Simulation summary

1. ordered SnS₀.₅Se₀.₅ (I4₁/amd, tetragonal), constrained to the Pb₂SSe lattice: optB88-vdW lowest optical phonon at the zone centre (negative if imaginary) -97.54 cm⁻¹